NH4Fe(HCO2)Cl2 [C2/c] / r²SCAN+U+rVV10 / highest mode slope 2.4 cm-1/GPa / highest mode Gruneisen parameter 0.02 / bulk modulus 21 GPa
LaNiGe3 [I4mm] / r²SCAN / unscreened plasma energy of free electrons 4.56 eV / least unscreened plasma energy over polarisations 2.60 eV / lowest plasmon 15.51 eV / plasmonic quality −ε1/ε2 at 633 nm 0.06 / sunlight absorbed by an opaque piece 40 % / daylight through a 10 nm film 18 %
FrRbS2 [Imm2] / r²SCAN+rVV10 / mean Bader basin volume (Fr) 43.9 Å³ / mean Bader basin volume (Rb) 30.5 Å³ / mean Bader basin volume (S) 36.3 Å³
BiAuO2 [P2_1/m], at T = 300 K / r²SCAN+rVV10 / median free path (heat carriers) 43 nm / median speed (heat carriers) 1.7 km/s / median lifetime (heat carriers) 22 ps
TaNbMoMn [F-43m] / HSE06 (remark: doubtful: it includes the strain energy of another functional's geometry) / formation energy 0.3 eV/atom
Ba2GeSb4S10 [P4_2/mbc], antimony-on-germanium antisite defect / HSE06 / transition level above valence band (+1/-1) 1.32 eV / transition level below conduction band (+1/-1) 0.54 eV
Pd3P2S8 [P-3m1], gadolinium-for-palladium substitution / HSE06 (remark: further charges may be stable; 4f levels left out) / transition level above valence band (+1/0) 2.20 eV / transition level below conduction band (+1/0) 0.39 eV
CaIr2Ge2 [I4/mmm] / r²SCAN / resistivity at 300 K (a) 20 μΩ cm / resistivity at 300 K (c) 11 μΩ cm
AuCu4Pd [F-43m] / PBEsol / lowest optical phonon at the zone centre (negative if imaginary) 64.31 cm⁻¹
CsCr(CO3)2 [R-3] / r²SCAN+U / calculated least direct gap 3.27 eV
HfZr2Pd4P4 [Pm] / r²SCAN / states at the Fermi level per eV per atom of its element (Hf 5d) 0.11 / states at the Fermi level per eV per atom of its element (Zr 4d) 0.21 / states at the Fermi level per eV per atom of its element (Pd 4d) 0.069 / states at the Fermi level per eV per atom of its element (P 3p) 0.066
RbYS2 [R-3m], native sulfur interstitial / r²SCAN+rVV10 with HSE06 band edges / transition level above valence band (+2/+1) 0.45 eV / transition level below conduction band (+2/+1) 2.82 eV / transition level above valence band (+1/0) 0.48 eV / transition level below conduction band (+1/0) 2.79 eV / transition level above valence band (0/-2) 3.09 eV / transition level below conduction band (0/-2) 0.18 eV
LiFeAs2O7 [C2] / r²SCAN+U / mean Bader basin volume (Li) 3.5 Å³ / mean Bader basin volume (Fe) 7.5 Å³ / mean Bader basin volume (As) 7.3 Å³ / mean Bader basin volume (O) 14.7 Å³
MgRu2O6 [P4_2/mnm], at T = 600 K / r²SCAN / lattice thermal conductivity 9.1 W/(m K) / isotopically pure lattice thermal conductivity 9.1 W/(m K) / lattice thermal conductivity in 100 nm grains 6.3 W/(m K) / lattice thermal diffusivity 2.5 mm²/s / isochoric heat capacity 3.57 MJ/(m³ K) / heat capacity weighted anharmonic linewidth percent of frequency 2.5
Zn0.74In0.26O1.13 glass / r²SCAN (remark: a learned potential made the glass) / static dielectric constant 14.378
CrFeRh4Ga2 [P4/mmm] / r²SCAN+rVV10 / density of states within about 0.4 eV of the Fermi level 0.450 states/eV per atom / spin polarisation near the Fermi level 46.95 % / largest spin moment on one atom 3.448 μB
PdIn2F5 [P4/mmm], biaxial ε∥ = +2%, (001) plane / r²SCAN / strain normal to the (001) plane -0.535 %
YCuGe2 [P21/m] / r²SCAN (remark: metallic, and in good metals electrons carry most of the heat) / bulk over shear modulus 1.99 / longitudinal sound speed 4.84 km/s / transverse sound speed 2.65 km/s / mean sound speed 2.96 km/s / Debye temperature 333 K / minimum lattice thermal conductivity 0.81 W/(m K)
PdPt9In2 [P4/mmm] / r²SCAN / plasma frequency 3.76 eV / rms Fermi velocity 2.91 ×10⁵ m/s / resistivity times mean free path 11.2 ×10⁻¹⁶ Ω m² / lowest plasma frequency 3.17 eV / highest plasma frequency 4.02 eV / resistivity times mean free path along best axis 10.0 ×10⁻¹⁶ Ω m²
HfMoGaC [P-3m1] / optB88-vdW / calculated band gap 0.0 eV
RbRhNpSe3 [P21/m] / r²SCAN+rVV10 / magnetic moment 0.0 μB/atom
SrCo2SbN [Cmcm] / r²SCAN / log moment slope with log volume 2.42 / hydrostatic bulk modulus 62.1 GPa
CaNiAs2 [Cmcm] / r²SCAN (remark: metallic, and in good metals electrons carry most of the heat) / bulk over shear modulus 2.74 / longitudinal sound speed 4.78 km/s / transverse sound speed 2.37 km/s / mean sound speed 2.66 km/s / Debye temperature 298 K / minimum lattice thermal conductivity 0.75 W/(m K)
Pd9CuSb2 [P4/mmm] / r²SCAN / mean interband ε2 from 800 to 2500 nm 58
Rb3AlF6 [C2/m] / r²SCAN shifted to the HSE06 gap / refractive index at long wavelengths 1.42 / electronic permittivity 2.00 / refractive index at 589 nm 1.42 / birefringence at long wavelengths 0.001 / birefringence at 589 nm 0.001 / Abbe number 110
Sn(PO4)Cl [C2/c] / HSE06 / calculated band gap 4.6 eV
WSi2(110)/Si3Ge(110) [diamond structure (100)] interface / r²SCAN+rVV10 (remark: this method failed a lab check: work of separation) / work of separation 2.66 J/m²
Ni5RuGa6 [Cmmm] / r²SCAN / nearest neighbours (Ni–Ga) 2.46 Å / nearest neighbours (Ru–Ga) 2.54 Å
Ra3LaMn2O8 [Amm2] / r²SCAN / bulk modulus 92 GPa
Mn2Sn3Si4 [I4/mmm] / r²SCAN / shear modulus 45 GPa / Young's modulus 113 GPa
Zn2SnSiP4 [I-4], vanadium-for-tin substitution / r²SCAN with HSE06 band edges / emission width at 300 K (electron capture at charge 0) 0.22 eV
Zr3TiS8 [R-3m], P = 4 GPa / PET-OMAD-S+D3(BJ) (machine-learned potential) / lowest optical phonon at the zone centre (negative if imaginary) 55.99 cm⁻¹